Formula & Method & Result \\
\hline
monoclinic CuAl(001)/orthorhombic BaPd(010) & r²SCAN+rVV10 & work of separation 1.69 J/m²; shortest distance across 2.53 Å; contact potential 2.32 eV \\
orthorhombic SrY$_2$O$_4$(001)/cubic BaSnO$_3$(110) & r²SCAN+rVV10 & work of separation 1.75 J/m²; shortest distance across 2.04 Å; interface dipole -0.480 eV \\